DFT results

- La3TaO7 in Cmmm, No. 65, electrons as charge carriers: r2SCAN + SOC Seebeck coefficient α for a doping density of 1e+18/cm³ at 600 K -680 uV/K, Seebeck coefficient α for a doping density of 1e+19/cm³ at 600 K -482 uV/K, Seebeck coefficient α for a doping density of 1e+20/cm³ at 600 K -285 uV/K, Seebeck coefficient α for a doping density of 1e+21/cm³ at 600 K -99 uV/K
- PbTe2 in I4/mcm, +6.75% shear strain between [110] and [001]: DFT (PBEsol) density of states within about 0.2 eV of the Fermi energy 0.171 states/eV per atom, ΔE vs. the undeformed cell 10.70 meV atom⁻¹, shear stress 1.571 GPa
- LiAg2RuF8 in P2/m, No. 10: r2SCAN meta-GGA cell volume per atom 14 Å³ per atom
- GaAl7P4As4 in P1, neutral Ga-on-As antisite (site 1 of 4), 32-atom cell: DFT (PBEsol) (remark: doubtful) total spin moment per cell 0.500 μ_B, highest spin moment of any atom 0.071 μ_B
- Sc3NiCu2 in Cmmm, No. 65, at a pressure of 2 GPa: r2SCAN meta-GGA minimum optical phonon frequency ω_min at the Γ point (imaginary modes negative) 47.63 1/cm
- LaPtSbO6 in P312: r2SCAN meta-GGA G 54 GPa, Young's modulus of elasticity 145 GPa
- Cu16Zn8ThGe7S32 in P-42m, No. 111: B3LYP theoretical E_gap 1.7 eV
- KY2CuO4 in P-3m1, No. 164: r2SCAN meta-GGA cell volume per atom 16 Å³ per atom